Q: What does DFT-r2SCAN give for Cr1 Sb1 Te1 (space group P2₁3, cubic)?
A: The total magnetic moment per formula unit is 3.0 μB.

Q: What does DFT-PBEsol give for Ti4MoSe8 (space group C2/m) (remark: another spin order may be lower)?
A: The total spin moment is 1.29 μB/formula unit.

Task: estimate the DFT-r2SCAN result for Heusler Co₂MnGa.
Answer: magnetic moment 4.4 μB per formula unit

Task: estimate the PBE+U result for Ba1 Lu2 Ni2 O7 (space group C2/m, monoclinic) (remark: another spin order may be lower).
Answer: total spin moment 2.00 μB/formula unit

Q: What does r2SCAN+rVV10 give for Bi7 Sm3 (space group Immm, orthorhombic) (remark: 4f moments left out)?
A: The total spin moment is 0.00 μB per formula unit.

Task: estimate the DFT-r2SCAN result for Hf2 N4 U1 (space group Cmcm, orthorhombic).
Answer: net moment 0.00 μB per formula unit

Q: What does DFT-PBE give for L10 TiGa?
A: The magnetic moment is 0.00 μB per formula unit.

Task: estimate the DFT-PBE result for Co3 Fe4 Ni1 (space group Im3̄m, cubic).
Answer: magnetic moment 16.84 μB per formula unit

Q: What does r2SCAN+rVV10 give for RbPuGeSe4 (space group P-1)?
A: The net moment is 5.00 μB/formula unit.

Q: What does r2SCAN+rVV10 give for As5 Ge3 Sc1 (space group P3m1, trigonal) (remark: the magnetic order is undecided)?
A: The magnetic moment per formula unit is 0.04 μB.

Task: estimate the r2SCAN+rVV10 result for F12 P2 Pb1 (space group P4̄m2, tetragonal).
Answer: net moment 0.00 μB per formula unit

Q: What does DFT-PBEsol give for Ti3CN (space group R3m) (remark: the magnetic order is undecided)?
A: The total spin moment is 0.4 μB/formula unit.

Task: estimate the DFT-r2SCAN result for Y4GaN3 (space group P63/mmc).
Answer: magnetic moment per formula unit 0.00 μB

Task: estimate the r2SCAN+U result for Cd1 In16 Mn7 O32 (space group C2, monoclinic) (remark: the magnetic order is undecided).
Answer: magnetic moment per formula unit 5.00 μB

Q: What does DFT-r2SCAN give for Fe1 Mn6 Ru1 (space group R3̄m, rhombohedral)?
A: The total magnetic moment is 9.25 μB/formula unit.

Q: What does r2SCAN+U give for As2 Fe1 O6 (space group P3̄1m, trigonal)?
A: The total magnetic moment is 0.00 μB/formula unit.

Task: estimate the r2SCAN+rVV10 result for B2SeS2 (space group I-4).
Answer: magnetic moment 0.00 μB per formula unit

Q: What does WC give for Fe1 Pd1 (space group R3̄m, rhombohedral) (remark: not the ground state)?
A: The magnetic moment per formula unit is 0.00 μB.

Task: estimate the DFT-r2SCAN result for Ge17 Mg14 N32 (space group P1, triclinic).
Answer: total spin moment 0.00 μB/formula unit

Q: What does DFT-r2SCAN give for Al2 O2 Te1 (space group Cmc2₁, orthorhombic)?
A: The net magnetic moment per formula unit is 0.00 μB.

Q: What does DFT-PBE give for ZnTe (space group Pa-3)?
A: The net magnetic moment is 0.00 μB/formula unit.

Q: What does r2SCAN+rVV10 give for Bi2 Pu1 S6 Tl3 (space group C2/m, monoclinic)?
A: The magnetic moment is 0.00 μB/formula unit.

Q: What does DFT-r2SCAN give for As3 Cs1 Ir2 Ru1 (space group C2/m, monoclinic)?
A: The net moment is 0.00 μB/formula unit.

Task: estimate the DFT-r2SCAN result for Hg1 Mn4 O12 V3 (space group R3̄, rhombohedral) (remark: another spin order may be lower).
Answer: net magnetic moment 20.96 μB per formula unit

Q: What does DFT-r2SCAN give for Ge4 Nb3 Y2 (space group Pnma, orthorhombic)?
A: The magnetic moment per formula unit is 0.00 μB.

Task: estimate the r2SCAN+U result for Fr2NaCoF6 (space group C2/m).
Answer: total spin moment 0.00 μB per formula unit

Task: estimate the DFT-PBE result for Zr2Ta3Os2Ir3 (space group Immm).
Answer: magnetic moment per formula unit 0.00 μB

Task: estimate the rev-vdW-DF2 result for F2 I2 Ir1 (space group Cmmm, orthorhombic).
Answer: net magnetic moment 0.00 μB per formula unit

Task: estimate the r2SCAN+U result for F7 Ni1 Rh1 (space group Imma, orthorhombic).
Answer: total spin moment 0.00 μB per formula unit

Task: estimate the DFT-r2SCAN result for Ba2AlSbO6 (space group Fm-3m).
Answer: magnetic moment 0.00 μB per formula unit

Task: estimate the rVV10 result for Co1 I2 (space group C2/m, monoclinic).
Answer: magnetic moment per formula unit 0.45 μB

Q: What does EV93 give for Co5 Ir2 (space group R3̄m, rhombohedral) (remark: another spin order may be lower)?
A: The net moment per formula unit is 9.57 μB.